Simulation summary

Q: What does r²SCAN+rVV10 give for Tl<sub>3</sub>Ac<sub>2</sub>BiS<sub>6</sub> [No. 12]?
A: The energy above the convex hull is 40 meV/atom, the cohesive energy E<sub>c</sub> is 4.29 eV atom⁻¹, the density is 6.91 g/cm3 and the SOC-corrected formation energy is -1.241 eV atom⁻¹.